Simulation summary

With r2SCAN, we obtain for Al$_{12}$GaZn$_{3}$ (space group P4/mmm) a ρλ along the worst axis of 6.80 ×10⁻¹⁶ Ω m².
Calculations on CuCaSrGe$_{2}$Si (space group Fmmm) with r2SCAN yield a ρλ along the worst axis of 118 ×10⁻¹⁶ Ω m².
With r2SCAN, we obtain for Ni5Pt4Au (space group P4/mmm) a ρλ along the worst axis of 13.3 ×10⁻¹⁶ Ω m² and a degree of transport spin polarisation of 49 %.
With r2SCAN, we obtain for Ta$_{6}$EuO$_{16}$ (space group Amm2) a ρλ along the worst axis of 715 ×10⁻¹⁶ Ω m² and a degree of transport spin polarisation of -16 %.
Calculations on Sn$_{3}$GaCu$_{4}$Ca$_{2}$ (space group P-4m2) with r2SCAN yield a ρλ along the worst axis of 15.9 ×10⁻¹⁶ Ω m².
With r2SCAN, we obtain for Ga$_{2}$RhZr$_{6}$ (space group P-62m) a ρλ along the worst axis of 21.3 ×10⁻¹⁶ Ω m².
Calculations on Ru$_{5}$MgY$_{2}$B$_{2}$ (space group P4/mbm) with r2SCAN yield a ρλ along the worst axis of 21.6 ×10⁻¹⁶ Ω m².
Calculations on Rh$_{3}$Co$_{2}$V$_{3}$ (space group Pmmm) with r2SCAN yield a ρλ along the worst axis of 21.8 ×10⁻¹⁶ Ω m².
With r2SCAN+rVV10, we obtain for PuPa$_{2}$Ba$_{3}$As$_{6}$ (space group C2/m) a ρλ along the worst axis of 58.0 ×10⁻¹⁶ Ω m² and a degree of transport spin polarisation of 2 %.
Calculations on SnY$_{4}$AsS$_{2}$ (space group Imma) with r2SCAN yield a ρλ along the worst axis of 26.9 ×10⁻¹⁶ Ω m².
Calculations on Zn$_{7}$Cu$_{3}$ (space group C2/m) with r2SCAN yield a ρλ along the worst axis of 8.97 ×10⁻¹⁶ Ω m².
With r2SCAN, we obtain for Sn$_{2}$Pt$_{9}$Pd (space group P4/mmm) a ρλ along the worst axis of 13.1 ×10⁻¹⁶ Ω m².
Calculations on SnZnRh (space group P4/nmm) with r2SCAN yield a ρλ along the worst axis of 12.6 ×10⁻¹⁶ Ω m².
Calculations on SnRh$_{2}$Zr$_{2}$ (space group P4/mbm) with r2SCAN yield a ρλ along the worst axis of 26.9 ×10⁻¹⁶ Ω m².
With r2SCAN, we obtain for In$_{2}$Mg$_{2}$LaBa (space group P-3m1) a ρλ along the worst axis of 105 ×10⁻¹⁶ Ω m².
Calculations on Ir$_{2}$RhMn (space group I-4m2) with r2SCAN yield a ρλ along the worst axis of 22.0 ×10⁻¹⁶ Ω m².
With r2SCAN, we obtain for ZnY$_{2}$Si$_{2}$ (space group P4/mbm) a ρλ along the worst axis of 34.0 ×10⁻¹⁶ Ω m².
Calculations on AuAg$_{2}$MgBa (space group Imm2) with r2SCAN yield a ρλ along the worst axis of 18.2 ×10⁻¹⁶ Ω m².
With r2SCAN, we obtain for AlZn$_{2}$Ni (space group Pmmn) a ρλ along the worst axis of 14.5 ×10⁻¹⁶ Ω m².
Calculations on BiSc$_{6}$As$_{2}$Se$_{3}$ (space group C2/m) with r2SCAN yield a ρλ along the worst axis of 36.5 ×10⁻¹⁶ Ω m².
With r2SCAN, we obtain for Bi$_{2}$AgZr$_{6}$ (space group P-62m) a ρλ along the worst axis of 54.8 ×10⁻¹⁶ Ω m².
Calculations on Sn$_{3}$PdSc$_{3}$ (space group C2/m) with r2SCAN yield a ρλ along the worst axis of 35.3 ×10⁻¹⁶ Ω m².
With r2SCAN, we obtain for Ag$_{4}$YSr$_{3}$ (space group P4/mmm) a ρλ along the worst axis of 15.7 ×10⁻¹⁶ Ω m².
With r2SCAN, we obtain for ZrCo4B4 (space group P42/n) a ρλ along the worst axis of 67.5 ×10⁻¹⁶ Ω m².
With r2SCAN, we obtain for Sn$_{4}$Pd$_{3}$Ca$_{2}$ (space group Cmce) a ρλ along the worst axis of 27.5 ×10⁻¹⁶ Ω m².
Calculations on Co$_{2}$Sc (space group P6$_{3}$/mmc) with r2SCAN yield a ρλ along the worst axis of 14.9 ×10⁻¹⁶ Ω m² and a degree of transport spin polarisation of 36 %.
Calculations on PdMg$_{4}$ (space group I4$_{1}$/a) with r2SCAN yield a ρλ along the worst axis of 16.7 ×10⁻¹⁶ Ω m².
Calculations on In$_{3}$Y$_{10}$Te$_{3}$ (space group P-62m) with r2SCAN yield a ρλ along the worst axis of 70.7 ×10⁻¹⁶ Ω m².
Calculations on TlRu$_{2}$Th$_{2}$ (space group Cmmm) with r2SCAN yield a ρλ along the worst axis of 27.3 ×10⁻¹⁶ Ω m².
With r2SCAN, we obtain for ZnY$_{2}$ (space group Pnma) a ρλ along the worst axis of 83.8 ×10⁻¹⁶ Ω m².
With r2SCAN, we obtain for In$_{4}$AgPd$_{3}$Ba$_{2}$ (space group P-4m2) a ρλ along the worst axis of 28.7 ×10⁻¹⁶ Ω m².
With r2SCAN+rVV10, we obtain for IrSn$_{3}$S$_{8}$ (space group C2/m) a ρλ along the worst axis of 81.3 ×10⁻¹⁶ Ω m².